Simulation summary

Q: What does r2SCAN give for orthorhombic Cr-Fe-Ir compound CrFe$_5$Ir$_6$ [Immm, orthorhombic]?
A: The maximum spin moment within an atomic sphere is 3.27 Bohr magnetons.

Task: estimate the r2SCAN result for β-dipotassium chromate.
Answer: calculated minimum direct band gap 3.34 eV

Q: What does r2SCAN give for monoclinic Gd$_2$Re$_2$C$_3$ (gadolinium rhenium carbide) [C2/m, monoclinic]?
A: The DOS at the Fermi level is 0.35 per eV per atom.

Task: estimate the r2SCAN result for CuTaF6 [R-3].
Answer: E$_{hull}$ 55 meV/atom, energy of cohesion 5.05 eV/atom, density ρ 5.32 g/cm³ and formation energy E$_f$ calculated with spin–orbit coupling (SOC) -2.907 eV/atom

Q: What does HSE06 give for a substitutionally disordered alloy of Sc$_{0.492}$Y$_{0.508}$N [Fm$\bar{3}$m, cubic]?
A: The calculated band gap with SOC is 1.03 eV, the calculated min. direct E$_g$ (sampled k-points) is 1.71 eV and the calculated E$_g$ bowing factor is -0.15 eV.

Task: estimate the HSE06 result for Ti at the Zn position in cubic zinc telluride.
Answer: 300 K emission peak width (FWHM) for capture of a CBM electron by the +1 charge state 0.25 eV

Q: What does r2SCAN give for orthorhombic Nb-Mo-Al compound Nb$_6$Mo$_5$Al [Immm, orthorhombic]?
A: The Nb 4d electron count per atom (filled states) is 4.2, the band center ε_4d − E$_F$ of occupied Nb states is -2.20 eV, the Mo 4d electron count per atom (filled states) is 5.3, the band center ε_4d − E$_F$ of occupied Mo states is -2.08 eV, the Al 3p electron count per atom (filled states) is 2.2 and the band center ε_3p − E$_F$ of occupied Al states is -2.81 eV.

Task: estimate the r2SCAN with HSE06 band edges result for Li at the Mg position in monoclinic MgAu$_2$F$_8$ (magnesium gold fluoride) [P2$_1$/c, monoclinic] (in the growth environment that most promotes this defect) (remark: further charges may be stable).
Answer: E$_{form}$ at the VBM (q = -1) 2.58 eV

Task: estimate the r2SCAN result for tetragonal Mg-Ag-In compound MgAg$_2$In [P4/mmm, tetragonal].
Answer: formation energy per atom -0.13 eV/atom

Task: estimate the r2SCAN result for tetragonal NaTbO$_2$ (sodium terbium oxide) [I4$_1$/amd, tetragonal].
Answer: electron density-of-states effective mass 0.41 m_0, conduction band effective density of states N$_c$ at 300 K 6.7e+18 cm⁻³, energy of the next conduction band above the lowest one 0.06 eV, hole effective mass 0.94 m_0, m*$_{DOS}$,h 7.9 m_0 and effective DOS N$_v$ (T = 300 K) 5.6e+20 cm⁻³

Task: estimate the r2SCAN result for monoclinic Cd$_2$Sn$_2$As$_3$N [C2, monoclinic].
Answer: volume per atom 24.5 Å³/atom

Task: estimate the r2SCAN+rVV10 with HSE06 band edges result for F$\bar{4}$3m TiPtGe(110) on an I4/mmm La$_2$O$_2$Te(103) substrate.
Answer: VBM of TiPtGe relative to La$_2$O$_2$Te 1.24 eV and CBM of TiPtGe relative to La$_2$O$_2$Te 0.13 eV

Task: estimate the r2SCAN result for orthorhombic Pd-Au-In compound PdAu$_2$In$_6$(001) [Immm, orthorhombic] (film thickness 13.7 Å).
Answer: work function φ 4.35 eV

Q: What does r2SCAN with HSE06 band edges give for the Pt vacancy in tetragonal Ta-Fe-Pt-Sn compound Ta$_2$FePtSn$_2$ [I$\bar{4}$2d, tetragonal] (in the growth environment that most promotes this defect) (remark: further charges may be stable)?
A: The E$_{form}$ at the VBM (q = +2) is 3.06 eV and the E$_{form}$ at the VBM (q = 0) is 2.62 eV.

Task: estimate the r2SCAN+rVV10 result for trigonal Y$_2$GeBr$_2$ [P$\bar{3}$m1, trigonal].
Answer: formation energy per atom -1.70 eV/atom

Q: What does r2SCAN give for rhombohedral Zn$_2$SeTe [R3m, rhombohedral]?
A: The volume per atom is 25.6 Å³/atom.

Q: What does r2SCAN with HSE06 band edges give for a Zn antisite on the Se site in cubic Zn$_3$BeSe$_4$ (zinc beryllium selenide) [P$\bar{4}$3m, cubic]?
A: The trap level E$_t$ − E$_v$ (2+/+) is 1.27 eV, the trap depth E$_c$ − E$_t$ (2+/+) is 1.71 eV, the trap level E$_t$ − E$_v$ (+/0) is 1.49 eV, the trap depth E$_c$ − E$_t$ (+/0) is 1.50 eV, the trap level E$_t$ − E$_v$ (0/−) is 2.22 eV and the trap depth E$_c$ − E$_t$ (0/−) is 0.77 eV.

Q: What does PBEsol give for tetragonal TiV$_3$C$_2$N$_2$ [I4/mmm, tetragonal]?
A: The softest optical mode frequency at q = 0 (negative if unstable) is 196.9 cm^-1.

Q: What does r2SCAN give for SrLuCuS3 [Cmcm]?
A: The average net Bader charge per Sr atom is 1.56 e, the average net Bader charge per Lu atom is 1.97 e, the average net Bader charge per Cu atom is 0.39 e and the average net Bader charge per S atom is -1.30 e.

Task: estimate the r2SCAN result for LaNi3Cu2 [Cmmm].
Answer: unscreened Drude plasma energy 3.86 eV, smallest eigenvalue of the unscreened plasma frequency tensor 3.48 eV, ħω of the lowest plasmon 22.96 eV, quasi-static Q$_{LSPR}$ (−ε$_1$/ε$_2$) at 633 nm 0.33, solar absorptance at zero transmittance 37 % and visible light transmittance of a 10 nm film 22 %

Task: estimate the r2SCAN result for orthorhombic Sr-Au-Ga compound SrAu$_2$Ga$_5$ [Immm, orthorhombic].
Answer: d$_{NN}$(Au–Ga) 2.55 Å and d$_{NN}$(Sr–Au) 3.31 Å

Q: What does r2SCAN+rVV10 give for Pm$\bar{3}$m SrTiO$_3$(100) deposited on P$\bar{4}$m2 Si$_3$Ge(110) [diamond structure (100)], lattice match 2?
A: The smallest cross-interface atomic separation is 1.65 Å and the interfacial dipole shift is -0.807 eV.

Task: estimate the r2SCAN result for hexagonal Mg$_3$AuGa$_3$Ge$_2$ (magnesium gold gallium germanide) [P$\bar{6}$2m, hexagonal].
Answer: dip position in the reflection spectrum 520 nm and reflectance at the dip minimum 60 %

Task: estimate the r2SCAN+U result for triclinic Pb$_2$Bi$_2$NiTi$_3$O$_{12}$ [P1, triclinic].
Answer: net magnetization 0.00 μB/atom